DFT (r2SCAN) gives NdCdTl intermetallic (P6₃/mmc) an interband ε_2 at 3 eV of 17 and an interband ε_2 at 5 eV of 6.1.
DFT (r2SCAN) predicts that Ca2Au6Si3 (P-62m) has a mean atoms-in-molecules (AIM) charge on Ca of 1.47 e, a mean atoms-in-molecules (AIM) charge on Au of -0.85 e and a mean atoms-in-molecules (AIM) charge on Si of 0.72 e.
DFT (r2SCAN) gives TaCr3Pt12 (P4/mmm) a mean atoms-in-molecules (AIM) charge on Ta of 1.88 e, a mean atoms-in-molecules (AIM) charge on Cr of 1.17 e and a mean atoms-in-molecules (AIM) charge on Pt of -0.45 e.
r2SCAN+rVV10 with HSE06 band edges predicts that Cu(100) on an In₂S₃(001) substrate (remark: this method failed a lab check: a barrier's change between two metals on one substrate) has an n-type barrier height of -0.155 eV and a p-type barrier height of 2.09 eV.
r2SCAN+rVV10 shifted to the HSE06 gap predicts that Co₂VS₃ (cobalt vanadium sulfide) (P2₁/m) has a calculated onset energy in excess of the band gap E_g of 0.09 eV, an optical absorption edge at 10 μm⁻¹ (direct transitions only) of 1.39 eV, an absorption coefficient at 589 nm from direct transitions of 47 per μm and an ideal solar cell efficiency for a 0.5 μm thick absorber with direct absorption only of 27.0 %.
DFT (r2SCAN) gives SrCuGa intermetallic (P2₁3) an interband ε_2 at 3 eV of 7.3 and an interband ε_2 at 5 eV of 3.5.
r2SCAN+U+rVV10 shifted to the HSE06 gap predicts that Tl2MnFeCl6 (C2/m) has a n(0) of 2.00, an electronic contribution to the dielectric constant of 3.99, an optical constant n at 589 nm of 2.05, a long-wavelength Δn of 0.019, a birefringence at 589 nm of 0.023 and an Abbe number of 27.
DFT (r2SCAN) predicts that Sn₅C₄Ge (I4̄m2) has a lowest Γ-point phonon frequency excluding acoustic modes (imaginary reported as negative) of 53.23 cm^-1.
r2SCAN with HSE06 band edges gives the strontium self-interstitial (Srᵢ) in BaSr₃O₄ (barium strontium oxide) (Cmmm) (remark: further charges may be stable) an ε(2+/+) − E_v of 3.69 eV.
r2SCAN with HSE06 band edges predicts that La on Sr's site in Sr2TaN3 (C2/c) (site 8f at 0.23 0.12 0.42, in the growth that favours it most) has a defect formation energy at mid-gap of -0.60 eV.
DFT-PBEsol gives TaVRuAl intermetallic (F4̄3m) (remark: doubtful: the moment doesn't fit the electron count, so bands are partly filled on this k-mesh) a DOS within ~0.4 eV of E_F of 0.477 states/eV per atom, a spin polarization near the Fermi level of -3.05 % and a maximum site-projected spin moment of 1.974 μB.
DFT (r2SCAN) predicts that Co₃Ir intermetallic (Imm2) has a bulk modulus of 237 GPa.
DFT (r2SCAN) predicts that La₂Ir₄GeSi₃ (P4̄m2) (-2.4% biaxial strain parallel to (001)) has an a-axis lattice constant of 4.127 Å, a length of lattice vector c of 10.24 Å, a D_calc of 11.46 g cm⁻³, an average nearest-neighbour interatomic distance of 2.587 Å, a minimum first-shell coordination distance d_min of Si of 2.430 Å and a first-shell Si bond distance (max.) of 2.479 Å.
hybrid DFT (HSE06) predicts that Sn3PbTe4 (Pm-3m) (at 6 GPa) has a calculated band gap E_g of 0.0 eV.
r2SCAN+D3(BJ) predicts that a neutral K vacancy (4-fold site) in K4BeAs2 (R-3m) (49-atom cell) has a total spin magnetic moment of the cell of 1 μB and a maximum site-projected spin moment of 0.034 μB.
r2SCAN+rVV10 gives spinel Er₂MgSe₄ (remark: 4f levels left out) a ∂E_g/∂p of -26.3 meV/GPa, a calculated band gap volume deformation potential of 1.59 eV, a calculated slope of the minimum direct gap vs. ln(V/V_0) of 1.59 eV and a hydrostatic bulk modulus of 60.6 GPa.